| Crystal | Space group | Functional | Result |
|---|---|---|---|
| Ag2CuHgF6 | P21/c | r2SCAN+U | field gradient Vzz (Ag) -4.66 ×10²¹ V/m²; field gradient's asymmetry (Ag) 0.54; field gradient Vzz (Cu) -23.3 ×10²¹ V/m²; field gradient's asymmetry (Cu) 0.08; quadrupole coupling size (Cu) 124 MHz; highest NQR line (Cu) 62.1 MHz |
| ErTaO4 | C2/c | r2SCAN meta-GGA | field gradient Vzz (Ta) -26.1 ×10²¹ V/m²; field gradient's asymmetry (Ta) 0.25; quadrupole coupling size (Ta) 1998 MHz; highest NQR line (Ta) 425 MHz |
| Y2Rh2Ir3B4 | Fmmm | r2SCAN meta-GGA | field gradient Vzz (Y) 6.21 ×10²¹ V/m²; field gradient's asymmetry (Y) 0.99; field gradient Vzz (Rh) -3.96 ×10²¹ V/m²; field gradient Vzz (B) 0.75 ×10²¹ V/m²; field gradient's asymmetry (B) 0.94 |
| ZrNi4Ga | F-43m | r2SCAN meta-GGA | field gradient Vzz (Zr) 0.00 ×10²¹ V/m²; field gradient Vzz (Ni) -5.20 ×10²¹ V/m²; field gradient's asymmetry (Ni) 0.00; quadrupole coupling size (Ni) 20.4 MHz; highest NQR line (Ni) 10.2 MHz; field gradient Vzz (Ga) 0.00 ×10²¹ V/m² |
| Rb2Ti2Se5 | C2/c | r2SCAN+rVV10 | field gradient Vzz (Rb) 2.84 ×10²¹ V/m²; field gradient's asymmetry (Rb) 0.38; quadrupole coupling size (Rb) 9.15 MHz; highest NQR line (Rb) 4.69 MHz; field gradient Vzz (Ti) 2.25 ×10²¹ V/m²; field gradient's asymmetry (Ti) 0.48 |
| Pd2Au3Al2 | C2/m | r2SCAN meta-GGA | field gradient Vzz (Pd) 5.06 ×10²¹ V/m²; field gradient's asymmetry (Pd) 0.34; quadrupole coupling size (Pd) 80.7 MHz; highest NQR line (Pd) 23.7 MHz; field gradient Vzz (Al) 1.05 ×10²¹ V/m²; field gradient's asymmetry (Al) 0.72 |
| KGd2NbO6 | C2/m | r2SCAN meta-GGA | field gradient Vzz (K) 2.52 ×10²¹ V/m²; field gradient's asymmetry (K) 0.54; quadrupole coupling size (K) 3.68 MHz; highest NQR line (K) 1.93 MHz; field gradient Vzz (Nb) 8.82 ×10²¹ V/m²; field gradient's asymmetry (Nb) 0.02 |
| LaMgRh | Pnma | r2SCAN meta-GGA | field gradient Vzz (La) -3.72 ×10²¹ V/m²; field gradient's asymmetry (La) 0.65; quadrupole coupling size (La) 18.5 MHz; highest NQR line (La) 3.80 MHz; field gradient Vzz (Mg) -0.39 ×10²¹ V/m²; field gradient's asymmetry (Mg) 0.51 |
| Rb3CuHg2Cl9 | C2/m | r2SCAN+U+rVV10 | field gradient Vzz (Cu) -14.1 ×10²¹ V/m²; field gradient's asymmetry (Cu) 0.00; quadrupole coupling size (Cu) 75.1 MHz; highest NQR line (Cu) 37.6 MHz |
| Sr2Pd4CuP3 | P-4m2 | r2SCAN meta-GGA | field gradient Vzz (Sr) 0.22 ×10²¹ V/m²; field gradient's asymmetry (Sr) 0.96; quadrupole coupling size (Sr) 1.61 MHz; highest NQR line (Sr) 0.248 MHz; field gradient Vzz (Cu) 2.99 ×10²¹ V/m²; field gradient's asymmetry (Cu) 0.00 |
| Sr5Ge2Bi | I4/mcm | r2SCAN meta-GGA | field gradient Vzz (Ge) 14.6 ×10²¹ V/m²; field gradient's asymmetry (Ge) 0.13; quadrupole coupling size (Ge) 69.2 MHz; highest NQR line (Ge) 11.5 MHz; field gradient Vzz (Bi) 11.3 ×10²¹ V/m²; field gradient's asymmetry (Bi) 0.00 |
| Li3LaTe3 | R-3 | r2SCAN+rVV10 | field gradient Vzz (Li) -0.016 ×10²¹ V/m²; field gradient's asymmetry (Li) 0.61; quadrupole coupling size (Li) 0.015 MHz; highest NQR line (Li) 0.008 MHz; field gradient Vzz (La) -0.97 ×10²¹ V/m²; field gradient's asymmetry (La) 0.00 |
| Ba2In3Bi5 | Ibam | r2SCAN+rVV10 | field gradient Vzz (Ba) -5.34 ×10²¹ V/m²; field gradient's asymmetry (Ba) 0.09; quadrupole coupling size (Ba) 30.5 MHz; highest NQR line (Ba) 15.3 MHz |
| Ti5NbBi2 | P-4m2 | r2SCAN meta-GGA | field gradient Vzz (Nb) 0.84 ×10²¹ V/m²; field gradient's asymmetry (Nb) 0.00; quadrupole coupling size (Nb) 6.48 MHz; highest NQR line (Nb) 1.08 MHz; field gradient Vzz (Bi) 2.23 ×10²¹ V/m²; field gradient's asymmetry (Bi) 0.11 |
| CaMgAu4 | P6/mmm | r2SCAN meta-GGA | field gradient Vzz (Ca) -0.53 ×10²¹ V/m²; field gradient's asymmetry (Ca) 0.00; quadrupole coupling size (Ca) 0.522 MHz; highest NQR line (Ca) 0.112 MHz |
| Ti6Sn2ON | C2/m | r2SCAN meta-GGA | field gradient Vzz (N) -2.29 ×10²¹ V/m²; field gradient's asymmetry (N) 0.29; quadrupole coupling size (N) 1.13 MHz; highest NQR line (N) 0.931 MHz |
| Ba2Sr2Pd3 | C2/m | r2SCAN meta-GGA | field gradient Vzz (Ba) 3.03 ×10²¹ V/m²; field gradient's asymmetry (Ba) 0.86; quadrupole coupling size (Ba) 17.3 MHz; highest NQR line (Ba) 9.66 MHz; field gradient Vzz (Sr) 6.00 ×10²¹ V/m²; field gradient's asymmetry (Sr) 0.85 |
| dimanganese phosphide | Pnma | r2SCAN meta-GGA | field gradient Vzz (P) 2.89 ×10²¹ V/m²; field gradient's asymmetry (P) 0.69 |
| Hf4Ru5In | P4/mmm | r2SCAN meta-GGA | field gradient Vzz (In) -4.89 ×10²¹ V/m²; field gradient's asymmetry (In) 0.00; quadrupole coupling size (In) 91.3 MHz; highest NQR line (In) 15.2 MHz |
| ZrGeMoO6 | P42nm | r2SCAN+U | field gradient Vzz (Zr) 6.84 ×10²¹ V/m²; field gradient's asymmetry (Zr) 0.20; quadrupole coupling size (Zr) 29.1 MHz; highest NQR line (Zr) 8.67 MHz; field gradient Vzz (Ge) 1.75 ×10²¹ V/m²; field gradient's asymmetry (Ge) 0.23 |
| BaTlInAs2 | C2/m | r2SCAN+rVV10 | field gradient Vzz (In) -2.62 ×10²¹ V/m²; field gradient's asymmetry (In) 0.92; quadrupole coupling size (In) 48.8 MHz; highest NQR line (In) 7.55 MHz |
| Ba2RhPtBi4 | Amm2 | r2SCAN+rVV10 | field gradient Vzz (Rh) 0.61 ×10²¹ V/m² |
| TaNbC | P3m1 | r2SCAN meta-GGA | field gradient Vzz (Ta) -7.48 ×10²¹ V/m²; field gradient's asymmetry (Ta) 0.00; quadrupole coupling size (Ta) 573 MHz; highest NQR line (Ta) 123 MHz; field gradient Vzz (Nb) -3.28 ×10²¹ V/m²; field gradient's asymmetry (Nb) 0.00 |
| FrFeS2 | C2/c | r2SCAN+rVV10 | field gradient Vzz (Fr) -7.89 ×10²¹ V/m²; field gradient's asymmetry (Fr) 0.99; field gradient Vzz (Fe) -1.71 ×10²¹ V/m²; field gradient's asymmetry (Fe) 0.41; field gradient Vzz (S) -4.68 ×10²¹ V/m²; field gradient's asymmetry (S) 0.14 |
| Ba3Fe2NbO9 | P-3m1 | r2SCAN+U | field gradient Vzz (Fe) -0.29 ×10²¹ V/m²; field gradient's asymmetry (Fe) 0.00; field gradient Vzz (Nb) -0.56 ×10²¹ V/m²; field gradient's asymmetry (Nb) 0.00; quadrupole coupling size (Nb) 4.32 MHz; highest NQR line (Nb) 0.721 MHz |
| C8H8OS | P21/c | r2SCAN+rVV10 | field gradient Vzz (O) -15.6 ×10²¹ V/m²; field gradient's asymmetry (O) 0.18; quadrupole coupling size (O) 9.64 MHz; highest NQR line (O) 2.87 MHz; field gradient Vzz (S) 18.5 ×10²¹ V/m²; field gradient's asymmetry (S) 1 |
| Zr3Ni2 | Immm | r2SCAN meta-GGA | field gradient Vzz (Ni) 7.55 ×10²¹ V/m²; field gradient's asymmetry (Ni) 0.02; quadrupole coupling size (Ni) 29.6 MHz; highest NQR line (Ni) 14.8 MHz |
| Rb2SbB3O8 | P21/c | r2SCAN meta-GGA | field gradient Vzz (Sb) -14.1 ×10²¹ V/m²; field gradient's asymmetry (Sb) 0.25; quadrupole coupling size (Sb) 185 MHz; highest NQR line (Sb) 54.9 MHz |
| ThTeS | Pnma | r2SCAN+rVV10 | field gradient Vzz (S) 1.78 ×10²¹ V/m²; field gradient's asymmetry (S) 0.00; quadrupole coupling size (S) 2.99 MHz; highest NQR line (S) 1.50 MHz |
| CrTiTaO6 | P-31c | r2SCAN+U | field gradient Vzz (Cr) 0.40 ×10²¹ V/m²; field gradient's asymmetry (Cr) 0.00; quadrupole coupling size (Cr) 1.44 MHz; highest NQR line (Cr) 0.721 MHz; field gradient Vzz (Ti) 1.63 ×10²¹ V/m²; field gradient's asymmetry (Ti) 0.00 |
| NiRhZn | P-3m1 | r2SCAN meta-GGA | field gradient Vzz (Rh) -1.31 ×10²¹ V/m²; field gradient's asymmetry (Rh) 0.00; field gradient Vzz (Zn) -1.09 ×10²¹ V/m²; field gradient's asymmetry (Zn) 0.00; quadrupole coupling size (Zn) 3.22 MHz; highest NQR line (Zn) 0.967 MHz |
| NiC4O4·4H2O | C2/c | r2SCAN+U+rVV10 | field gradient Vzz (Ni) 0.62 ×10²¹ V/m²; field gradient's asymmetry (Ni) 0.78; quadrupole coupling size (Ni) 2.42 MHz; highest NQR line (Ni) 1.33 MHz |